Calculations on La on Zn's site in La2ZnPdO6 (P21/c) (in equilibrium with the phases into which the crystal would decompose) with r²SCAN with HSE06 band edges (remark: further charges may be stable) yield a formation energy E_f of the defect with charge +1 for a Fermi level at the top of the valence band of 0.56 eV.
Calculations on a Mg dopant on an In site in indium nitride (F-43m) (μi fixed by the host's decomposition phases) with r²SCAN with HSE06 band edges yield a formation energy E_f of the defect with charge 0 for a Fermi level at the top of the valence band of 1.74 eV and a formation energy E_f of the defect with charge -1 for a Fermi level at the top of the valence band of 1.89 eV.
Calculations on a missing Si atom in Ca2O10Si2TiZr (P-1) (at the chemical potential limit most favorable to the defect) with r²SCAN with HSE06 band edges (remark: further charges may be stable) yield a formation energy E_f of the defect with charge +4 for a Fermi level at the top of the valence band of -0.22 eV, a formation energy E_f of the defect with charge +3 for a Fermi level at the top of the valence band of 0.29 eV, a formation energy E_f of the defect with charge +2 for a Fermi level at the top of the valence band of 2.10 eV, a formation energy E_f of the defect with charge +1 for a Fermi level at the top of the valence band of 3.81 eV, a formation energy E_f of the defect with charge 0 for a Fermi level at the top of the valence band of 5.67 eV and a formation energy E_f of the defect with charge -1 for a Fermi level at the top of the valence band of 7.92 eV.
With r²SCAN+rVV10 with HSE06 band edges, we obtain for C on O's site in VO(PO4) (P4/n) (site 2c at 0.25 0.25 0.75, in the growth that favours it most) a formation energy E_f of the defect with charge 0 for a Fermi level at the top of the valence band of 7.08 eV and a formation energy E_f of the defect with charge -1 for a Fermi level at the top of the valence band of 9.52 eV.
Calculations on an O dopant on a N site in N3Sc2Y (P-3m1) (2d site at (1/3, 2/3, 0.82), at the chemical potential limit minimizing the defect formation energy) with r²SCAN with HSE06 band edges (remark: further charges may be stable; Its formation energy is below zero at every Fermi level, so either the crystal takes up this defect in bulk, or a competing phase that would limit it isn't listed) yield a formation energy E_f of the defect with charge +1 for a Fermi level at the top of the valence band of -1.52 eV.
Calculations on a Ni dopant on a Ge site in germanium disulfide (P42/nmc) (at the chemical potential limit most favorable to the defect) with r²SCAN+rVV10 with HSE06 band edges (remark: further charges may be stable) yield a formation energy E_f of the defect with charge 0 for a Fermi level at the top of the valence band of 1.84 eV, a formation energy E_f of the defect with charge -1 for a Fermi level at the top of the valence band of 2.88 eV, a formation energy E_f of the defect with charge -2 for a Fermi level at the top of the valence band of 4.66 eV and a formation energy E_f of the defect with charge -3 for a Fermi level at the top of the valence band of 7.75 eV.
With r²SCAN with HSE06 band edges, we obtain for Ti vacancy in CaTiSiO5 (C2/c) (in the growth that favours it most) a formation energy E_f of the defect with charge +4 for a Fermi level at the top of the valence band of 0.43 eV, a formation energy E_f of the defect with charge +3 for a Fermi level at the top of the valence band of 1.52 eV, a formation energy E_f of the defect with charge +2 for a Fermi level at the top of the valence band of 2.97 eV, a formation energy E_f of the defect with charge +1 for a Fermi level at the top of the valence band of 4.42 eV, a formation energy E_f of the defect with charge 0 for a Fermi level at the top of the valence band of 6.41 eV and a formation energy E_f of the defect with charge -1 for a Fermi level at the top of the valence band of 8.42 eV.
Calculations on a S dopant on an O site in AgMoO6P (P21/c) (Wyckoff site 4e at 0.04, 0.16, 0.76, growth conditions giving the lowest defect formation energy) with r²SCAN with HSE06 band edges yield a formation energy E_f of the defect with charge +4 for a Fermi level at the top of the valence band of -1.72 eV, a formation energy E_f of the defect with charge +3 for a Fermi level at the top of the valence band of -1.35 eV, a formation energy E_f of the defect with charge +1 for a Fermi level at the top of the valence band of 0.20 eV and a formation energy E_f of the defect with charge 0 for a Fermi level at the top of the valence band of 1.32 eV.
Calculations on a Mg dopant on an Al site in AgAl3As2Se2 (P-4m2) (2f (0.5, 0.5, 0.26), growth limit minimizing the defect's ΔHf) with r²SCAN with HSE06 band edges yield a formation energy E_f of the defect with charge 0 for a Fermi level at the top of the valence band of 1.64 eV and a formation energy E_f of the defect with charge -1 for a Fermi level at the top of the valence band of 1.78 eV.
With r²SCAN+rVV10 with HSE06 band edges, we obtain for O on Sb's site in CuAu-ordered Ga2SbAs (P-4m2) (in the growth that favours it most) (remark: further charges may be stable) a formation energy E_f of the defect with charge +1 for a Fermi level at the top of the valence band of 2.22 eV, a formation energy E_f of the defect with charge -1 for a Fermi level at the top of the valence band of 2.32 eV and a formation energy E_f of the defect with charge -2 for a Fermi level at the top of the valence band of 3.79 eV.
Calculations on a missing Ga atom in Ga3N3OZn (P1) (Wyckoff position 1a at (0.5, 0.0, 0.51), chemical potentials set by the host's decomposition phases) with r²SCAN with HSE06 band edges (remark: further charges may be stable) yield a formation energy E_f of the defect with charge +3 for a Fermi level at the top of the valence band of 3.19 eV, a formation energy E_f of the defect with charge +2 for a Fermi level at the top of the valence band of 4.18 eV, a formation energy E_f of the defect with charge +1 for a Fermi level at the top of the valence band of 4.86 eV, a formation energy E_f of the defect with charge 0 for a Fermi level at the top of the valence band of 6.09 eV, a formation energy E_f of the defect with charge -1 for a Fermi level at the top of the valence band of 7.53 eV and a formation energy E_f of the defect with charge -2 for a Fermi level at the top of the valence band of 9.61 eV.
With r²SCAN with HSE06 band edges, we obtain for Mg vacancy in MgGeAs2 (I-42d) (in the growth that favours it most) a formation energy E_f of the defect with charge +2 for a Fermi level at the top of the valence band of 1.97 eV, a formation energy E_f of the defect with charge +1 for a Fermi level at the top of the valence band of 2.14 eV, a formation energy E_f of the defect with charge -1 for a Fermi level at the top of the valence band of 2.70 eV and a formation energy E_f of the defect with charge -2 for a Fermi level at the top of the valence band of 3.08 eV.